Y4Te2SeS4 (#12) (for T = 300 K) was studied in r²SCAN+rVV10, where its cubic forces at classical thermal displacements percent of harmonic equals 18, its four phonon percent of heat carrying phonons scattering equals 12 and its tunnelling percent of conductivity equals 6. ordered ZnTe0.125Se0.875 (#216) (for T = 600 K) was studied in DFT (r2SCAN), where its cubic forces at classical thermal displacements percent of harmonic equals 29 and its four phonon percent of heat carrying phonons scattering equals 25.